Task: estimate the r2SCAN result for NdCoGe3 (space group I4mm).
Answer: cobalt electric field gradient (V_zz) -2.68 ×10²¹ V/m², (V_xx − V_yy)/V_zz at the Co site 0.00, magnitude of e²qQ/h at the Co site 27.2 MHz and highest Co NQR frequency 5.83 MHz

Task: estimate the r2SCAN result for Co4PtAl5 (space group P4/mmm).
Answer: formation energy from the elements -0.62 eV per atom

Task: estimate the r2SCAN result for Ni5PdSbTe2 (space group I4mm).
Answer: density of electronic states at ε_F 0.50 per eV per atom

Q: What does r2SCAN give for LaPd4Ga6 (space group P-6m2)?
A: The mean Bader effective charge Q_B of La is 1.60 e, the mean Bader effective charge Q_B of Pd is -0.87 e and the mean Bader effective charge Q_B of Ga is 0.32 e.

Q: What does HSE06 give for Rb2LiYCl6 (space group Fm-3m)?
A: The computed minimum vertical gap between the valence and conduction bands is 6.35 eV and the computed fundamental gap including spin–orbit effects is 6.31 eV.

Q: What does r2SCAN+rVV10 give for SrCoB (space group P4/nmm)?
A: The modulus of rigidity (G) is 31.4 GPa, the Young's modulus of elasticity is 79.8 GPa, the Poisson's ratio σ is 0.27, the crystallographic density D_x is 4.55 g cm⁻³, the bulk modulus is 53.3 GPa and the A^U is 7.5.

Task: estimate the r2SCAN0 result for Mg3BN3 (magnesium boron nitride) (space group P4/mmm).
Answer: computed E_gap 2.31 eV

Task: estimate the r2SCAN result for the (331) facet of Hg2SiSF6 (space group Fd-3m) (remark: perhaps lowered by a distortion).
Answer: surface energy γ 0.09 J/m²

Task: estimate the HSE06 result for the (110) facet of anti-bixbyite calcium nitride (N termination above 3 Ca, from the bulk band edges).
Answer: valence band maximum below the vacuum level 3.54 eV

Q: What does r2SCAN give for Tm2In (space group P63/mmc)?
A: The bulk modulus B is 62 GPa.

Q: What does r2SCAN+rVV10 with HSE06 band edges give for the enargite-type Cu3PSe4(010)/hexagonal ZnS(10-10) [4H polytype] heterojunction?
A: The valence band discontinuity ΔE_v (positive if higher in the film) is 1.37 eV and the conduction band discontinuity ΔE_c (positive if higher in the film) is -1.00 eV.

Task: estimate the HSE06 result for Pd-for-W substitution at the WSi2/Si interface, WSi2(110) ∥ Si(111) (sheet concentration of 1.95×10¹⁴ atoms/cm²) (remark: another sort of site lies lower; the contact is strongly strained; an idealized interface; the same calculation in r2SCAN failed its lab check).
Answer: segregation energy from bulk WSi2 -1.28 eV

Task: estimate the SCAN+rVV10 result for ScTa2Ga4 (space group I4/mmm).
Answer: computed E_gap 0.00 eV

Task: estimate the PBEsol result for the (100) surface of CaAg3In (space group I4mm) (10.3 Å film).
Answer: DOS near E_F (about ±0.2 eV) 0.487 states/eV per atom

Q: What does r2SCAN give for Sn3O4 (space group P42/mbc) (at 300 K)?
A: The heat-carrier mean free path (median) is 88 nm, the median group speed of heat-conducting phonon modes is 2.3 km s⁻¹ and the median phonon lifetime (heat-carrying modes) is 33 ps.

Q: What does HSE06 give for NaLi2CeBi2 (space group P-3m1)?
A: The computed minimum vertical gap between the valence and conduction bands is 0.72 eV.

Task: estimate the MGGAC result for the (110) facet of Cs2KIrH6 (space group Fm-3m) (slab thickness = 12.4 Å).
Answer: valence band maximum below the vacuum level 3.50 eV

Q: What does r2SCAN+rVV10 give for Y8BTe3Se3 (space group R-3m)?
A: The mean Bader effective charge Q_B of Y is 1.58 e, the mean Bader effective charge Q_B of B is -2.62 e, the mean Bader effective charge Q_B of Te is -1.57 e and the mean Bader effective charge Q_B of Se is -1.77 e.

Q: What does r2SCAN give for RhZn13 (space group C2/m)?
A: The rhodium 4d occupation number per atom is 8.9, the E_F-referenced center of mass of the occupied Rh 4d partial DOS is -3.09 eV, the zinc 3d occupation number per atom is 10 and the E_F-referenced center of mass of the occupied Zn 3d partial DOS is -7.96 eV.

Q: What does r2SCAN give for AuAsOS (space group P2_1) (remark: without LO-TO splitting)?
A: The ω_max(Γ) is 812 cm-1.

Task: estimate the r2SCAN shifted to the HSE06 gap result for La2Fe2O5S2 (space group C2/m).
Answer: direct absorption onset at α = 1 μm⁻¹ 3.30 eV, computed absorption edge offset above E_g 0.37 eV, direct absorption onset at α = 10 μm⁻¹ 3.67 eV, linear absorption coefficient (direct transitions, 589 nm) 0.00 per μm and ideal solar cell efficiency η (thickness L = 0.5 μm, direct absorption) 2.2 %

Task: estimate the r2SCAN result for Y3Pd2Pt (space group P2_1/m).
Answer: yttrium 4d occupation number per atom 1.9, E_F-referenced center of mass of the occupied Y 4d partial DOS -2.40 eV, palladium 4d occupation number per atom 9.3, E_F-referenced center of mass of the occupied Pd 4d partial DOS -3.37 eV, platinum 5d occupation number per atom 9.0 and E_F-referenced center of mass of the occupied Pt 5d partial DOS -3.50 eV

Task: estimate the PBEsol result for Sc4Zn3Si (space group R-3m).
Answer: volume per atom 17.6 Å³ per atom

Task: estimate the r2SCAN result for In2S3 (indium sulfide) (space group I4_1/amd).
Answer: mean Bader effective charge Q_B of In 1.43 e and mean Bader effective charge Q_B of S -0.96 e